Calculated properties

HSE06 gives KCu2ScB2S6 (P-3) a volume of 22.2 Å³ per atom. r2SCAN+rVV10 predicts that AlTe (P-3m1) has a hole mass (in the ab plane) of 1.4 m_e and a hole mass (along c) of 0.17 m_e. HSE06 gives Zr$_{2}$N$_{2}$Te (P6$_{3}$/mmc) a theoretical band gap of 0.00 eV. r2SCAN gives Cu$_{3}$Au$_{4}$ (I4/mmm) an elastic constant (C11) of 157 GPa, an elastic constant (C12) of 152 GPa, an elastic constant (C13) of 152 GPa, an elastic constant (C33) of 162 GPa, an elastic constant (C44) of 58.6 GPa and an elastic constant (C66) of 53.7 GPa.